Computed values

Within DFT (r2SCAN), Pt2Rh5Ni5 (C2/m) is found to have a total magnetic moment per formula unit of 9.80 μB.

Fe7Pt4Ni3 (Pm) was studied in DFT (PBEsol) (remark: another spin order may be lower), where its magnetic moment per formula unit equals 22.47 μB.

AgPtNi5Ir (I212121) was studied in DFT (PBEsol) (remark: doubtful; another spin order may be lower), where its total magnetic moment equals 1.97 μB per formula unit.

Within DFT (PBEsol), RhCrTe (F-43m) is found to have a magnetic moment per formula unit of 3.02 μB.

Within DFT (r2SCAN), Pt56IrCo15 (Cm) is found to have a total magnetic moment per formula unit of 48.19 μB.

Within DFT (r2SCAN), Pd6ScCa (P4/mmm) is found to have a net moment of 0.00 μB/formula unit.

Within HSE06+D3, Mn4AsBr5 (C2/m) is found to have a total spin moment per formula unit of 0.00 μB.

AuCs2BrF8 (Immm) was studied in r2SCAN+rVV10, where its magnetic moment equals 0.00 μB/formula unit.